DFT results

Formula & Space group & Method & Remark & Result \\
\hline
K₂TlBr₃ (potassium thallium bromide) & Immm & r2SCAN+rVV10 & - & ω_max 161 1/cm; highest LO phonon frequency at Γ 161 1/cm; mean vibrational frequency 82 1/cm; Debye temperature Θ_D based on the mean phonon frequency ⟨ω⟩ 158 K; largest phonon band gap 12 1/cm; vibrational energy at 0 K 15.3 meV/atom \\
titanium nitride fluoride (TiNF) & Pmmn & r2SCAN+rVV10 & - & ω_max 837 1/cm; highest LO phonon frequency at Γ 789 1/cm; mean vibrational frequency 375 1/cm; Debye temperature Θ_D based on the mean phonon frequency ⟨ω⟩ 719 K; largest phonon band gap 0 1/cm; vibrational energy at 0 K 69.7 meV/atom \\
Ru₄Si₃ (ruthenium silicide) & Pnma & r2SCAN & - & ω_max 422 1/cm; mean vibrational frequency 238 1/cm; Debye temperature Θ_D based on the mean phonon frequency ⟨ω⟩ 456 K; largest phonon band gap 0 1/cm; vibrational energy at 0 K 44.2 meV/atom; gravimetric heat capacity at constant volume (298 K) 0.317 J/g·K \\
BaAg2TeSe4 & I222 & r2SCAN+rVV10 & has imaginary modes; may be too low, without LO-TO splitting & ω_max 195 1/cm \\